Within MACE-MPA-0 (machine-learned potential), Ni3AgPb2Bi (Cm) is found to have a wavenumber of the lowest-lying optical phonon at the Brillouin zone centre (negative if imaginary) of 53.25 1/cm.